Computed values

At the MACE-MPA-0 (machine-learned potential) level, orthorhombic Hf$_3$TiIr$_4$ (Imm2, orthorhombic) shows a frequency of the lowest Γ-point optical mode (negative values denote imaginary frequencies) of 20.67 cm^-1. According to SevenNet-l3i5 (machine-learned potential), monoclinic nickel(II) tungstate ((100) biaxial strain, ε = +3%) (remark: not the ground state) has a frequency of the lowest Γ-point optical mode (negative values denote imaginary frequencies) of 89.54 cm^-1.